First-principles data

Q: What does r2SCAN+U give for NaMnVO4 (space group Pnma)?
A: The cell volume (Z = 4) is 346.4 Å³.

Q: What does DFT (r2SCAN) give for Ba2SrTi3O9 (space group Pmm2)?
A: The unit cell volume is 189.3 Å³, the number of atoms in the cell is 15 and the volume per atom is 12.62 Å³.

Task: estimate the PET-OMat-S (machine-learned potential) result for Mg4PdPtCu6 (space group R-3m).
Answer: conventional cell volume (hexagonal axes) 541.5 Å³ and number of formula units Z 3

Q: What does PET-MAD-S 1.6 (machine-learned potential) give for Li2ClI (space group R-3m)?
A: The cell volume V (hexagonal axes, 12 atoms) is 260.5 Å³ and the volume per atom is 21.71 Å³.

Q: What does DFT (r2SCAN) give for V3Zn (space group Pm-3n)?
A: The unit cell volume is 110.2 Å³ and the number of formula units Z is 2.

Q: What does DFT (PBE) give for Cu3Au-type ScPt3?
A: The unit-cell volume is 64.28 Å³ and the number of formula units Z is 1.

Task: estimate the DFT (r2SCAN) result for Mg2ZnSSe2 (space group Imm2).
Answer: volume of the unit cell (12 atoms) 286.2 Å³

Task: estimate the DFT-LDA result for Hf3Pd (space group Pm-3n).
Answer: volume of the conventional unit cell (Z = 2) 149.3 Å³

Q: What does DFT (r2SCAN) give for SrLa2C6 (space group P21/c)?
A: The volume of the conventional unit cell (Z = 2) is 306.2 Å³.

Q: What does r2SCAN+D3(BJ) give for Ca2OCl2 (space group P-3m1)?
A: The volume of the conventional unit cell is 103.8 Å³ and the number of formula units Z is 1.

Task: estimate the DFT (r2SCAN) result for ScZr2Zn5 (space group I4/mmm).
Answer: unit cell volume (Z = 2) 272.3 Å³

Q: What does hybrid DFT (HSE06) give for silver aluminum telluride (space group P-4m2)?
A: The cell volume V (4 atoms) is 123.0 Å³.